DFT results

r2SCAN meta-GGA predicts that CaCuP₂O₇ (#2) has a me* of 20.00 m_e.
r2SCAN meta-GGA predicts that a (010)-oriented LaIrGe₂ surface (#63) (outermost layer Ge, subsurface La) has a work function φ of 4.42 eV.
r2SCAN meta-GGA gives a self-localized hole in Zn₂SnSiAs₄ (#82) (remark: no self-trapped carrier was found) an energy gain upon self-trapping of 0.00 eV.
r2SCAN+rVV10 gives FrHBrCl (#6) an EFG Vzz (Fr) of 9.14 ×10²¹ V/m², an asymmetry parameter of the electric field gradient at Fr of 0.37, an EFG Vzz (H) of 0.91 ×10²¹ V/m², an asymmetry parameter of the electric field gradient at H of 0.01, an absolute value of the nuclear quadrupole coupling constant of hydrogen of 0.063 MHz and a highest pure quadrupole resonance frequency of hydrogen of 0.047 MHz.